Computed values

compound; space group; case; method; remark; result
Y3Si5 contact on AlGaN2(000-1); -; -; r²SCAN with HSE06 band edges; this method failed its lab check; hole barrier 3.03 eV
Hf3SSeTe4; P3m1; at 4 GPa; r²SCAN+D3(BJ); -; volume 26 Å³ per atom
CaZn3In; I4mm; -; r2SCAN meta-GGA; -; "lattice constant a 4.287 Å; lattice constant c 11.25 Å; density 5.637 g/cm³; mean distance to the nearest neighbour 2.693 Å; shortest distance from Zn to its first shell of neighbours 2.516 Å; longest distance from Zn to its first shell of neighbours 3.031 Å"
BaCeI4; C2/c; -; r²SCAN+U; -; "plasma frequency 0.43 eV; rms Fermi velocity 0.75 ×10⁵ m/s; resistivity times mean free path 289 ×10⁻¹⁶ Ω m²; lowest plasma frequency 0.03 eV; highest plasma frequency 0.74 eV; resistivity times mean free path along best axis 97.6 ×10⁻¹⁶ Ω m²"